With PBEsol, we obtain for Li₂RaSiS₄ (I4̄2m) a unit cell volume of 355.0 Å³ and a number of atoms in the cell of 16.